Computed values

| Formula | Space group | Case | Theory | Mean distance from Bi to its 4 nearest neighbours [Å] |
|---|---|---|---|---|
| BaPdAgBiSb | Pma2 | 2 + 2 superlattice | DFT-r2SCAN | 2.885 |